Calculated properties

formula & space group & method & remark & result \\
\hline
CrP & P-6m2 & r2SCAN meta-GGA & - & permittivity at 633 nm (ε1) 13; permittivity at 633 nm (ε2) 20 \\
Zn3Pt2La & C2/m & r2SCAN meta-GGA & - & formation energy -0.7 eV per atom \\
ordered Mg0.2Cd0.8S & I-4 & r2SCAN meta-GGA & signs depend on the cell's orientation & second-harmonic coefficient (d14) 8.46 pm/V; second-harmonic coefficient (d31) 6.26 pm/V \\
orthorhombic TeF6 & - & r2SCAN+rVV10 & - & bulk over shear modulus 1.49; longitudinal sound speed 2.50 km/s; transverse sound speed 1.49 km/s; mean sound speed 1.65 km/s; Debye temperature 205 K; minimum lattice thermal conductivity 0.53 W/(m K) \\
NbPd & P4/mmm & LAK & - & density of states within about 0.2 eV of the Fermi level 0.795 states/eV per atom; mean Fermi velocity 5.143 10⁵ m/s \\
CsSiHTeSe & Cm & r2SCAN+rVV10 & - & formation energy -0.6 eV per atom \\
Ti2MgB6 & P6/mmm & r2SCAN meta-GGA & - & bulk modulus 212 GPa \\
SnAu2BaSeS3 & P1 & r2SCAN+rVV10 and r2SCAN & - & largest longitudinal e 0.13 C/m²; largest longitudinal d 8.0 pC/N; largest shear d 14.0 pC/N; size of hydrostatic d 1.2 pC/N; largest longitudinal g 71.1 mV m/N; largest thickness coupling k2 0.4 % \\